Q: What does AM05 give for Na₂TlPO₄ in I4̄2m?
A: The B0 is 50 GPa.